trigonal TaSrSbO6 (P-31c), conduction electrons; r²SCAN+SOC; S (600 K, doping 1e+18 cm⁻³) -637 uV/K; S (600 K, doping 1e+19 cm⁻³) -439 uV/K; S (600 K, doping 1e+20 cm⁻³) -240 uV/K; S (600 K, doping 1e+21 cm⁻³) -60 uV/K